Formula; Symmetry; System; Theory; Remark; Result
Ba6SrZrB6O18; R-3; Al-on-Zr substitution; DD-RSH-CAM; further charges may be stable; "acceptor ionization energy (0/-) 2.22 eV; acceptor level (0/-) below Ec 5.74 eV"
GaHfRu2; P4/mmm; -; r²SCAN; -; resistivity × MFP, worst axis 13.1 ×10⁻¹⁶ Ω m²
ordered ZrPtGe0.5Si0.5; R3m; -; HSE06; -; computed minimum vertical band gap 2.116 eV
CuSrAs2; P4/nmm; -; r²SCAN; -; "modulus of the copper nuclear quadrupole coupling e²Qq/h 8.87 MHz; frequency of the uppermost Cu NQR line 4.43 MHz"